Computed values

Tl2Sn [I4/mmm] by r²SCAN => unit cell volume 177.8 Å³, number of atoms in the cell 6
Cr3Rh4 [C2/m] by r²SCAN => cell volume V (Z = 2) 179.7 Å³
Cu3FeSi6N6 [P-31m, no. 162] by r²SCAN => unit cell volume (Z = 1) 325.8 Å³
barium indium oxide BaIn2O4 [P21/c, no. 14] by vdW-DF2 => unit cell volume (Z = 8) 907.2 Å³
K3BP2 [P21/c, no. 14] by r²SCAN+rVV10 => cell volume V (Z = 4) 714.5 Å³
Ca-Y-Pt compound CaYPt2 [P4/mmm, no. 123] by HSE06 => unit cell volume (Z = 1) 85.74 Å³
Ag4Y4SeS3Te4 [Pm, no. 6] by r²SCAN+D3(BJ) => unit cell volume 410.7 Å³, number of formula units Z 1
Sc2Ag2Cr3WO16 [P-4m2] by HSE06 => cell volume (Z = 1) 308.9 Å³
SrI2 (strontium diiodide) [Pnma, no. 62] by r²SCAN+rVV10 => volume of the conventional unit cell (12 atoms) 507.7 Å³, volume per atom 42.31 Å³
magnesium manganese silicide MgMn6Si6 [P6/mmm, no. 191] by r²SCAN => unit cell volume (Z = 1) 169.8 Å³
tantalum niobium silicide Ta2NbSi [Ama2, no. 40] by HSE03+SOC => cell volume V 265.0 Å³, number of atoms in the cell 16
strontium silver bromide SrAgBr6 [P-1, no. 2] by PBEsol => unit cell volume (8 atoms) 274.7 Å³